Within HSE06 + SOC, the CdTe/HgCdTe (Hg content 68.75%) heterojunction on CdTe(110) is found to have a conduction band step from the first layer to the second layer of -0.825 eV, a valence band step from the second layer to the first layer of -0.335 eV, a calculated energy gap of the first layer of 1.266 eV and a calculated energy gap of the second layer of 0.107 eV.
the AlAsSb (Sb content 18.75%)/Zn<sub>0.5</sub>Cd<sub>0.5</sub>S<sub>0.9375</sub>Se<sub>0.0625</sub> heterojunction on Ge(110) was studied in HSE06 + SOC (remark: this method failed a lab check: barrier for electrons), where its conduction band step from the first layer to the second layer equals -0.406 eV.
Within HSE06 + SOC, the AlGaN (Al content 25%)/AlGaN (Al content 75%) heterojunction on GaN(0001) is found to have a conduction band step from the first layer to the second layer of 0.635 eV, a calculated energy gap of the first layer of 3.683 eV and a calculated energy gap of the second layer of 4.544 eV.
Within HSE06 + SOC, the Zn<sub>0.125</sub>Cd<sub>0.875</sub>S<sub>0.875</sub>Te<sub>0.125</sub>/InAsP (P content 87.5%) heterojunction on InP(110) (remark: this method failed a lab check: barrier for electrons) is found to have a conduction band step from the first layer to the second layer of 0.124 eV.